{"formula": "AlGa₆La₂", "sg": "P3̄m1", "xc": "r2SCAN", "first-stage gravimetric Mg uptake capacity [%]": 1.5}